1. zincochromite (zinc chromite): HSE06+D3 spin moment at the Cr site 2.44 Bohr magnetons